Calculated properties

crystal & symmetry & system & method & remark & result \\
\hline
InV$_7$O$_{18}$ & P1, no. 1 & temperature: 300 & Boltzmann equation in the hybrid HSE06 & - & mean ratio of phonon linewidth to phonon frequency at room temperature from the Boltzmann equation with HSE06 force constants 5.87 %; coherence (tunnelling) conductivity normalised to total κ$_L$ at room temperature (HSE06 + BTE) 48.08 % \\
Ba$_2$CoNpO$_6$ & Fm-3m, no. 225 & - & r²SCAN+U & - & depth of the opposite-spin VBM below the overall VBM 0.07 eV; spin splitting between the conduction band edges 0.21 eV \\
Zn7V3O12(SO4)(OH)3 & P63mc & - & HSE06 hybrid DFT & - & theoretical min. direct gap 4.35 eV; theoretical E$_g$ (with SOC) 4.33 eV \\
TiNbB4 & P6/mmm & (10-12) surface & r2SCAN meta-GGA & on (10−12), N next to Ti, H to B and Ti & dissociation barrier of adsorbed NH$_3$ (r2SCAN) 1.17 eV; r²SCAN barrier height E$_b$ for dissociative chemisorption of gaseous NH$_3$ 0.20 eV; final-state energy for NH$_3$ dissociation onto adjacent sites (r2SCAN) -1.10 eV; transition-state energy E$_{TS}$ for dissociative adsorption of NH$_3$ (r²SCAN) 0.197 eV \\
Cs3Sr2Br4Cl3 & Imm2 & - & r²SCAN+rVV10 shifted to the HSE06 gap & - & absorption threshold for vertical transitions at α = 1 μm⁻¹ 5.77 eV; theoretical absorption onset relative to the band gap 0.10 eV; absorption threshold for vertical transitions at α = 10 μm⁻¹ 6.71 eV; direct absorption coefficient at 589 nm 0.00 per μm; ideal solar cell efficiency η (thickness L = 0.5 μm, direct absorption) 0.0 % \\
Ag$_3$Zr$_2$F$_{14}$ & P-1, no. 2 & - & r2SCAN meta-GGA & - & formation energy from the elements -2.7 eV per atom \\
V2FeRuAs2 & Pm & - & r2SCAN meta-GGA & - & energy above hull (E$_{hull}$) 47 meV per atom; cohesive energy per atom 4.75 eV per atom; density 7.68 g/cc \\
Ca$_2$LaSe$_3$ & P-3m1, no. 164 & neutral antisite La on the Ca sublattice ($\mathrm{La_{Ca}}$), 24-atom supercell & r2SCAN meta-GGA & - & density of states within about 0.4 eV of the Fermi energy 0.294 states/eV per atom \\
CuIn2PS2 & I-4m2 & - & Boltzmann equation in r²SCAN & - & relative coherence contribution to the lattice thermal conductivity at room temperature (BTE, r2SCAN) 1.19 %; ratio of largest to smallest principal lattice thermal conductivity at room temperature from the phonon Boltzmann equation at the r²SCAN level 1.32; minimum principal component of κ$_{ph}$(300 K) from the BTE at the r²SCAN level 6.58 W/mK; mean relative phonon linewidth at room temperature (r2SCAN) 1.9 %; average κ$_L$ (r2SCAN, 300 K) 7.99 W/mK \\
high-pressure clinoenstatite (MgSiO$_3$) & C2/c, no. 15 & Al-for-Si substitution ($\mathrm{Al_{Si}}$) & r²SCAN with HSE06 band edges & - & 300 K emission peak width (FWHM) for capture of a CBM electron by the 0 charge state 0.81 eV \\
In$_4$GaB$_2$P$_7$ & Imm2, no. 44 & +1% biaxial strain parallel to (010) & DFT (PBEsol) & - & cell volume per atom 20 A^3/atom \\
(10-11) CaGa$_2$As$_2$ surface & R-3m, no. 166 & Ga termination above As, from the bulk band edges & r2SCAN meta-GGA & - & surface IP 3.2 eV \\
K$_3$IrF$_7$ & Cm, no. 8 & - & r²SCAN shifted to the HSE06 gap & - & refractive index at 589 nm at 25° to the c axis 1.51; index of refraction at 44° to the a-axis for a wavelength of 589 nm 1.55; b-axis refractive index at 589 nm 1.56 \\
Pt$_2$NiSn & P4/mmm, no. 123 & - & r2SCAN meta-GGA & - & DOS at E$_F$ with SOC 0.25 per eV per atom \\
BeGeAsP & Cc, no. 9 & - & r2SCAN meta-GGA & - & energy above hull (E$_{hull}$) 3 meV per atom; cohesive energy per atom 3.77 eV per atom; density 4.19 g/cc \\
(11-1) baddeleyite-type TaON surface & - & - & r2SCAN meta-GGA & - & surface energy σ 1.4 J/m2 \\
MgCdSe2 & Cm & - & r²SCAN and r²SCAN+rVV10 & signs depend on the cell's orientation & Pockels tensor component r$_{13}$ (electronic part) 1.15 pm/V; Pockels tensor component r$_{51}$ (electronic part) 1.15 pm/V; Pockels tensor component r$_{33}$ (electronic part) -0.74 pm/V; Pockels tensor component r$_{62}$ (electronic part) -0.79 pm/V; Pockels tensor component r$_{21}$ (electronic part) -0.81 pm/V; Pockels tensor component r$_{11}$ (electronic part) 0.78 pm/V \\
Zr8C4O & P-4m2 & - & r2SCAN meta-GGA & - & total magnetic moment per atom 0.0 μB/atom \\
Fr$_2$NbSeCl$_5$ & I4mm, no. 107 & - & DFT (PBEsol) & - & lowest Γ-point phonon frequency excluding acoustic modes (imaginary reported as negative) 33.53 cm-1; average ε$_∞$ 3.625; directionally averaged long-wavelength refractive index 1.904 \\
rhombohedral LaOF & R-3m & electrons & HSE06+SOC & - & thermoelectric power at 900 K and a carrier density of 1e+18 cm⁻³ -746 uV/K; thermoelectric power at 900 K and a carrier density of 1e+19 cm⁻³ -547 uV/K; thermoelectric power at 900 K and a carrier density of 1e+20 cm⁻³ -349 uV/K; thermoelectric power at 900 K and a carrier density of 1e+21 cm⁻³ -152 uV/K \\
Ba$_4$PbC$_3$ & C2/m, no. 12 & - & r2SCAN meta-GGA & - & formation energy from the elements -0.3 eV per atom \\
Ac3Zn2CoO9 & P-3m1 & - & HSE06 hybrid DFT & - & magnitude of the largest Co magnetic moment within atomic spheres 1.11 μ_B; magnitude of the largest O magnetic moment within atomic spheres 0.26 μ_B \\
TaW$_2$S$_2$Se$_4$ & P3m1, no. 156 & - & r²SCAN+rVV10 & without LO-TO splitting & highest Γ-point phonon frequency 377 cm-1 \\
CdZn4O5 & I-4m2 & (1110) surface, ending in CdZn4O5 over CdZn4O5 & r2SCAN meta-GGA & - & half the trace of the surface stress tensor (tensile positive) -0.8 N/m \\